First-principles data

DFT-r2SCAN gives orthorhombic Ba3Ti3H2O6 [Cmcm] a magnetic moment of 0.00 μB/formula unit. DFT-r2SCAN gives charge-disproportionated calcium ferrate(IV) a magnetic moment of 0.00 μB/formula unit. optB86b-vdW predicts that sudovikovite (platinum diselenide) has a magnetic moment of 0.00 μB/formula unit. r²SCAN+rVV10 gives In15RhSe16S8 [P1] a magnetic moment of 0.00 μB/formula unit. r²SCAN+U gives triclinic NiMn2O4 (nickel manganite) [P1] a magnetic moment of 6.00 μB/formula unit. DFT (LDA) gives trigonal VMoS3Se [P3m1] a magnetic moment of 0.61 μB/formula unit. r²SCAN+rVV10 predicts that tetragonal Tl4SnS3 [I4cm] has a magnetic moment of 0.00 μB/formula unit. BEEF-vdW gives inverse Heusler Fe2CoGe a magnetic moment of 5.17 μB/formula unit. DFT-r2SCAN predicts that orthorhombic RbMnCrSe2 [Cccm] has a magnetic moment of 0.00 μB/formula unit. DFT-r2SCAN predicts that MgTi2N3 [Immm] has a magnetic moment of 0.00 μB/formula unit. DFT-r2SCAN predicts that rhombohedral ScH3 (scandium trihydride) [R-3c] has a magnetic moment of 0.00 μB/formula unit. SCAN gives trigonal GeRu2O6 [P-31m] (remark: doubtful: the run may have ended in a false, metastable or unconverged electronic or spin state) a magnetic moment of 0.00 μB/formula unit. DFT-HSE06 gives MgZrO3 [R-3] a magnetic moment of 0.00 μB/formula unit. DFT-r2SCAN predicts that orthorhombic InGeSiAs [I2_12_12_1] has a magnetic moment of 0.00 μB/formula unit. DFT-r2SCAN gives monoclinic Hf2TiC2 [C2/m] a magnetic moment of 0.00 μB/formula unit. DFT-r2SCAN gives Tb2PdGe2 [C2/m] (remark: 4f moments left out) a magnetic moment of 0.51 μB/formula unit.